Ti5GeAs2 [Cmcm] by r²SCAN → unit cell volume (Z = 4) 507.8 Å³
Si20H46N2O2Zn2 [P-1] by r2SCAN+D3(BJ) → unit cell volume 961.8 Å³, number of formula units Z 1
Ta2WMo2 [Fmmm] by EAM (force field) → unit cell volume 331.1 Å³, number of formula units Z 4, volume per atom 16.56 Å³
CeRhZn [Pnma] by r²SCAN → unit cell volume 466.1 Å³, number of atoms in the cell 24